Simulation summary

When La5Zn2Sb (space group I4/mcm) is calculated with r2SCAN meta-GGA, the unit cell volume (32 atoms) is 985.3 Å³.
We ran DFT (PBE) on Co3Ni2Si10 (space group C2/m) and found that its unit cell volume is 388.3 Å³ and its number of formula units Z is 2.
When FeCo3 (space group Immm) is calculated with r2SCAN meta-GGA, the unit cell volume (Z = 4) is 178.9 Å³.
We ran r2SCAN meta-GGA on Na2SnSe2 (space group Pnma) and found that its unit cell volume is 553.8 Å³ and its number of atoms in the cell is 20.
When PbAs2Nb2O9 (space group I4/mmm) is calculated with PBE+D3(BJ), the unit cell volume is 349.7 Å³, the number of atoms in the cell is 28 and the volume per atom is 12.49 Å³.
We ran r2SCAN+D3(BJ) on AgCuIn4 (space group P4/mmm) and found that its unit cell volume (6 atoms) is 131.6 Å³.
When Y2BiO2 (space group I4/mmm) is calculated with r2SCAN meta-GGA, the unit cell volume is 201.9 Å³, the number of atoms in the cell is 10 and the volume per atom is 20.19 Å³.
We ran PET-MAD-S 1.6+D3(BJ) (machine-learned potential) on KNa4I5 (space group I4/mmm) and found that its unit cell volume is 688.9 Å³, its number of formula units Z is 2 and its volume per atom is 34.45 Å³.
When La4CBiSb (space group Cmcm) is calculated with r2SCAN+rVV10, the unit cell volume is 864.6 Å³ and the number of formula units Z is 4.
When Hf2AsI2 (space group R-3m) is calculated with DFT (PBE), the unit cell volume (hexagonal axes, Z = 3) is 458.9 Å³ and the volume per atom is 30.59 Å³.
When Ga4PSb2As (space group Pm) is calculated with DFT (PBEsol), the unit cell volume is 197.5 Å³, the number of atoms in the cell is 8 and the volume per atom is 24.69 Å³.
When fresnoite (Ba2TiSi2O8) is calculated with DFT-LDA, the unit cell volume (Z = 2) is 366.1 Å³ and the volume per atom is 14.08 Å³.
When Cs2ThI6 (space group P-3m1) is calculated with r2SCAN meta-GGA, the unit cell volume is 445.5 Å³, the number of formula units Z is 1 and the volume per atom is 49.50 Å³.
We ran DFT (PBEsol) on hexagonal lanthana and found that its unit cell volume is 79.70 Å³ and its number of atoms in the cell is 5.
We ran r2SCAN meta-GGA on AlMo3O6 (space group P1) and found that its unit cell volume is 228.6 Å³ and its number of atoms in the cell is 20.
When HfZrTi2S8 (space group Pmm2) is calculated with MACE-MPA-0 (machine-learned potential), the unit cell volume is 267.2 Å³ and the number of atoms in the cell is 12.
When HfZrTi2P2 (space group I4mm) is calculated with PET-OMat-S (machine-learned potential), the unit cell volume is 195.5 Å³ and the number of atoms in the cell is 12.
We ran r2SCAN+rVV10 on Li7Ag5Sc4Sn4O20 (space group C2/m) and found that its unit cell volume (80 atoms) is 935.2 Å³ and its volume per atom is 11.69 Å³.
When BiTaSe4 (space group C2/c) is calculated with PET-MAD-S 1.6 (machine-learned potential) (remark: doubtful: it relaxed to a cell whose proportions differ from the given one's by over 8%), the unit cell volume is 702.5 Å³ and the number of atoms in the cell is 24.
We ran r2SCAN meta-GGA on MgTi2Ir3 (space group P4/mmm) and found that its unit cell volume (6 atoms) is 89.88 Å³.
We ran r2SCANh on K7AgBiTa7O24 (space group R3m) and found that its unit cell volume (hexagonal axes) is 1531 Å³ and its number of atoms in the cell is 120.
When luzonite-type Ga3InN4 is calculated with PET-MAD-S 1.6 (machine-learned potential), the unit cell volume is 98.83 Å³, the number of formula units Z is 1 and the volume per atom is 12.35 Å³.
We ran r2SCAN+SOC on InAlB2P4 (space group Pmm2) and found that its unit cell volume is 134.7 Å³ and its number of formula units Z is 1.
We ran r2SCAN+U on NiGeTeO6 (space group P42nm) and found that its unit cell volume (Z = 2) is 184.7 Å³ and its volume per atom is 10.26 Å³.